Computed values

Zn<sub>3</sub>Dy<sub>5</sub> (No. 123) / r2SCAN / unit-cell volume (Z = 1): 198.0 Å³
TaHfWC3 (I4mm) / r2SCAN / volume of the conventional unit cell (12 atoms): 134.8 Å³ / volume per atom: 11.24 Å³
CuAg<sub>3</sub> (No. 25) / r2SCAN+D4 / volume of the conventional unit cell (Z = 1): 62.97 Å³
Ru<sub>2</sub>Ge<sub>3</sub> (No. 116) / r2SCAN / cell volume: 305.2 Å³ / number of formula units Z: 4
TlIr<sub>8</sub>W (No. 63) / r2SCAN / cell volume V: 1280 Å³ / number of atoms in the cell: 80
InMgCsAs<sub>2</sub> (No. 12) / r2SCAN+rVV10 / unit cell volume (20 atoms): 638.4 Å³ / volume per atom: 31.92 Å³
SnBiRbBr<sub>6</sub> (No. 149) / r2SCAN+rVV10 / unit cell volume (9 atoms): 350.0 Å³
rock salt TiC (No. 225) / optB86b-vdW / volume of the unit cell (8 atoms): 80.62 Å³
AlCl3 (R-3) / HSE06+D3 / volume of the unit cell (hexagonal axes, 24 atoms): 553.2 Å³
Al<sub>2</sub>GaTi<sub>3</sub> (No. 65) / PBEsol / unit-cell volume: 186.3 Å³ / number of atoms in the cell: 12 / volume per atom: 15.53 Å³
Th<sub>2</sub>HfO<sub>3</sub>I<sub>6</sub> (No. 8) / HSE06+D3(BJ) / unit-cell volume (Z = 2): 618.8 Å³ / volume per atom: 25.79 Å³
Ga<sub>2</sub>Y (No. 191) / revTPSS / cell volume (Z = 1): 60.78 Å³
SnCdPb<sub>2</sub>Se<sub>4</sub> (No. 166) / r2SCAN+rVV10 / unit-cell volume (hexagonal axes): 642.2 Å³ / number of formula units Z: 3
MnSnSbAsO8 (Cm) / PBE / volume of the conventional unit cell (Z = 2): 339.3 Å³
Al<sub>8</sub>Ga<sub>4</sub>PtPdY<sub>2</sub> (No. 139) / PBEsol / cell volume V (Z = 2): 574.0 Å³ / volume per atom: 17.94 Å³
Nd2ThO4Te (P4/mmm) / HSE06 / unit cell volume: 148.6 Å³ / number of formula units Z: 1
Sc<sub>2</sub>AlN<sub>3</sub> (No. 12) / LDA / volume of the conventional unit cell: 241.2 Å³ / number of atoms in the cell: 24
Ni<sub>5</sub>Ag (No. 47) / HSEsol (remark: doubtful: the cell isn't fully relaxed) / volume of the conventional unit cell (Z = 1): 72.41 Å³
chalcopyrite CdGeAs<sub>2</sub> / HSE06 / unit cell volume (16 atoms): 405.3 Å³
HgSn<sub>4</sub>Se<sub>2</sub>Te<sub>3</sub> (No. 160) / PBEsol / unit cell volume (hexagonal axes): 848.2 Å³ / number of formula units Z: 3
Rh<sub>4</sub>CsGeSiAs (No. 129) / r2SCAN / unit cell volume (16 atoms): 329.8 Å³
MnCuCs<sub>2</sub>I<sub>6</sub> (No. 139) / r2SCAN+U+rVV10 / cell volume V (Z = 2): 753.8 Å³
NbTiKO<sub>5</sub> (No. 62) / HSE06+D3 / volume of the unit cell: 457.3 Å³ / number of formula units Z: 4
Hg<sub>2</sub>STe (No. 156) / Stillinger-Weber (force field) / unit cell volume: 116.0 Å³ / number of formula units Z: 1